CaMn(PO4)2 in No. 12
functional: r2SCAN+U
electron effective mass along [010]: 11 m_e
conduction-band effective mass at 41° from the c axis: 14 m_e